First-principles data

| crystal | symmetry | system | method | result |
|---|---|---|---|---|
| Li2Mn(SO4)2 | P21/c | (100) surface, ending in O (out of SO) over S (out of SO) and O | r2SCAN+U | site-projected magnetic moment of the outermost Mn atoms 4.14 μB |
| Y₈CSe₃S₄ | R-3m, #166 | - | r2SCAN | shear modulus G 56.9 GPa; Young's modulus 141 GPa; Poisson ratio 0.24; ρ 5.19 g cm⁻³; inverse volume compressibility 91.3 GPa; A^U 0.72 |
| AuMnK₂Br₆ | I4/m, #87 | - | r2SCAN+U+rVV10 | saturation magnetic polarisation Js 0.16 T |
| InGaZnO4 | P2/m | Ga on Zn's site next to interstitial H, an ordered alloy | HSE06 | magnetic moment (q = +2) 0 μB |